With DFT (r2SCAN), we obtain for SrPb4Se4S (space group Immm, No. 71) a volume of the unit cell (Z = 2) of 584.5 Å³ and a volume per atom of 29.23 Å³.

Calculations on CaSnAs2 (space group I-42d, No. 122) with DFT-LDA yield a volume of the unit cell (Z = 4) of 443.7 Å³.

With DFT (r2SCAN), we obtain for In3AsP2 (space group Cc, No. 9) a volume of the unit cell of 639.1 Å³ and a number of formula units Z of 4.

Calculations on In2SnBi2 (space group C2/m, No. 12) with rev-vdW-DF2 yield a volume of the unit cell (Z = 4) of 620.6 Å³.

With EAM (force field), we obtain for L10 AuCu a volume of the unit cell (2 atoms) of 28.85 Å³ and a volume per atom of 14.43 Å³.

Calculations on KNaPb7 (space group P3m1, No. 156) with DFT (r2SCAN) yield a volume of the unit cell of 309.5 Å³ and a number of formula units Z of 1.

With DFT (r2SCAN), we obtain for Mg4ScZn5 (space group P4/mmm, No. 123) a volume of the unit cell of 175.1 Å³ and a number of formula units Z of 1.

With MACE-MPA-0 (machine-learned potential), we obtain for ZrMoP (space group P-62m, No. 189) a volume of the unit cell of 143.5 Å³ and a number of atoms in the cell of 9.

Calculations on Tl2Ca(CO3)2 (space group R-3m, No. 166) with optB86b-vdW yield a volume of the unit cell (hexagonal axes) of 489.7 Å³, a number of formula units Z of 3 and a volume per atom of 14.84 Å³.

Calculations on HfV3Al2C2 (space group P3m1, No. 156) with DFT (PBEsol) yield a volume of the unit cell (8 atoms) of 103.1 Å³.

With DFT (r2SCAN), we obtain for Ti8O9 (space group C2/m) a volume of the unit cell (34 atoms) of 338.3 Å³ and a volume per atom of 9.950 Å³.

Calculations on TaAg3 (space group Pm-3m, No. 221) with PET-MAD-S 1.6 (machine-learned potential) yield a volume of the unit cell (4 atoms) of 68.85 Å³.